- Hf₃Zn₇Al₂ (R3̄m, no. 166): DFT (r2SCAN) DOS at E_F 0.35 per eV per atom
- W₃ReSe₈ (Imm2, no. 44), substitutional P on the Se site (site 4 of 4), site fraction 1/16: r2SCAN+rVV10 density of electronic states g(E) within roughly 0.4 eV on either side of the Fermi level 0.201 states/eV per atom
- YCuSnS3 (P21/m): r2SCAN shifted to the HSE06 gap theoretical excess of the optical onset over the energy gap 0.44 eV, lowest photon energy with direct absorption coefficient α_dir ≥ 10 μm⁻¹ 3.18 eV, absorption coefficient at 589 nm from direct transitions 0.00 per μm, theoretical maximum power conversion efficiency of a 0.5 μm thick solar cell from direct absorption 10.1 %
- Mg2NF (I41/amd), interstitial N: r2SCAN with HSE06 band edges (+2/+1) level's depth below the conduction band minimum 3.24 eV, (+1/0) level relative to the valence band maximum 1.98 eV, (+1/0) level's depth below the conduction band minimum 1.62 eV, (0/-1) level relative to the valence band maximum 2.62 eV, (0/-1) level's depth below the conduction band minimum 0.98 eV